We ran r2SCAN meta-GGA on tetragonal TaNb$_{2}$Mo (I4/mmm) and found that its width of the energy range where the principal components of Re ε differ in sign is 0.00 eV and its mean ε2 over 800–2500 nm (interband only, no Drude term) is 24.
We ran r2SCAN meta-GGA on CaRuSi (P4/nmm) and found that its Ca 3d PDOS at E$_{F}$ (states/eV/Ca atom) is 0.17, its Ru 4d PDOS at E$_{F}$ (states/eV/Ru atom) is 0.37 and its Si 3p PDOS at E$_{F}$ (states/eV/Si atom) is 0.28.